| crystal | space group | system | method | remark | result |
|---|---|---|---|---|---|
| LiO12SbTe3 | #3 | - | r²SCAN | - | distance to the next valence band 0.13 eV |
| Be3CdS4 | P-43m | - | PBEsol+D3(BJ) | - | formation energy -1.0 eV/atom |
| Al3Pt4Zn | #139 | (100) face, 10.0 Å thick film | HSE | doubtful: it includes the strain energy of another functional's geometry | surface energy 1.5 J/m2 |
| C17H16ClCuN3O2 | P21 | - | r²SCAN+rVV10 | - | hole mass (along b) 11 m_e; hole mass (along a) 42 m_e |
| silver tantalate | #167 | titanium incorporated on the tantalum sublattice | HSE | - | transition level above valence band (-1/-2) 3.17 eV; transition level below conduction band (-1/-2) 0.20 eV |
| F6KPu2 | #139 | - | r²SCAN+U | - | mean interband ε2 from 800 to 2500 nm 0.21 |
| GaHKP | #156 | - | GGA-PBEsol | - | volume 20 Å³/atom |
| Na2O12P4Sr | #125 | holes | HSE06 with spin–orbit coupling | - | highest power factor over relaxation time (300 K) 4.3 ×10¹⁰ W/(m K² s); highest power factor over relaxation time (600 K) 6.7 ×10¹⁰ W/(m K² s) |
| MnNaO4Rb2 | #11 | sulfur incorporated on the oxygen sublattice (site 1 of 3), 1/16 substitution | LDA | doubtful: it includes the strain energy of another functional's geometry | substitution energy 2.3 eV |
| Mo3V3W2 | #71 | - | r²SCAN | - | unscreened plasma energy of free electrons 6.27 eV; least unscreened plasma energy over polarisations 5.31 eV; lowest plasmon 15.75 eV; plasmonic quality −ε1/ε2 at 633 nm 0.04; sunlight absorbed by an opaque piece 35 %; daylight through a 10 nm film 16 % |
| AgAs2SbSi2 | #36 | - | Meep, on r²SCAN with the gap of HSE06 | - | wire-grid extinction ratio at 365 nm 47.2 dB; wire-grid transmittance at 365 nm 60 % |
| Mg2N3Ta | #12 | - | r²SCAN | - | static dielectric constant 58 |